First-principles data

When Ta6Sn2As in No. 189 is calculated with r2SCAN meta-GGA, the formation enthalpy is -0.1 eV per atom.

We ran PET-MAD-S 1.6 (machine-learned potential) on Ga5AlN3P3 in No. 8 and found that its formation enthalpy is -0.5 eV per atom.

When Mo5N9 in No. 187 is calculated with r2SCAN meta-GGA, the formation enthalpy is -0.4 eV per atom.

We ran r²SCAN+D4 on Ti3C2Bi2 in No. 166 and found that its formation enthalpy is -0.7 eV per atom.

When ordered Sn0.5Si1.5O3 in No. 146 is calculated with rev-vdW-DF2, the formation enthalpy is -1.8 eV per atom.

We ran DFT (PBEsol) on Sr2CdSi in Amm2 and found that its formation enthalpy is -0.3 eV per atom.

We ran DFT (PBEsol) on ordered Ge0.5Sn0.5PbC in No. 119 and found that its formation enthalpy is 1.0 eV per atom.

When Sr4CdO5 in I4/mmm is calculated with r2SCAN meta-GGA, the formation enthalpy is -2.6 eV per atom.

We ran MS-PBEl on La2Ni3Pd2Au2 in Fmm2 (remark: doubtful: it includes the strain energy of another functional's geometry) and found that its formation enthalpy is -0.5 eV per atom.

We ran r2SCAN meta-GGA on ZrTiMo in No. 74 and found that its formation enthalpy is -0.1 eV per atom.

We ran mBEEF on MnPt3O6 in No. 65 (remark: not the ground state; doubtful: it includes the strain energy of another functional's geometry) and found that its formation enthalpy is -0.9 eV per atom.

We ran r2SCAN meta-GGA on MgCo2O4 in No. 91 and found that its formation enthalpy is -1.8 eV per atom.

When HgAsO3 in P-31m is calculated with r2SCAN meta-GGA, the formation enthalpy is -1.1 eV per atom.

We ran r2SCAN meta-GGA on Rb2O in No. 141 and found that its formation enthalpy is -0.9 eV per atom. Experimentally, Rb2O (cubic, Fm-3m) has a formation enthalpy of -337 kJ/mol (298 K).

When RhPtCu3 in C2/m is calculated with r2SCAN meta-GGA, the formation enthalpy is -0.1 eV per atom.

We ran r2SCAN meta-GGA on Ti2Mo3Al5 in No. 166 and found that its formation enthalpy is -0.1 eV per atom.

We ran r2SCAN meta-GGA on MgPd14Cu in No. 38 and found that its formation enthalpy is -0.1 eV per atom.

When La2HgO4 in No. 62 is calculated with r2SCAN meta-GGA, the formation enthalpy is -2.8 eV per atom.

When PdHgIn4 in No. 227 is calculated with DFT (PBEsol), the formation enthalpy is -0.2 eV per atom.

We ran HSE06 hybrid DFT on Ca2Pd3Ga in No. 166 and found that its formation enthalpy is -0.9 eV per atom.

We ran rev-vdW-DF2 on Y2Sc4In2PN in I4/mmm and found that its formation enthalpy is -1.0 eV per atom.

When baddeleyite-type NbON is calculated with HSE06 hybrid DFT, the formation enthalpy is -1.8 eV per atom.

When V7Si in No. 139 is calculated with DFT-LDA, the formation enthalpy is -0.2 eV per atom.

We ran r2SCAN meta-GGA on Rb2Ga2As2O in No. 12 and found that its formation enthalpy is -1.0 eV per atom.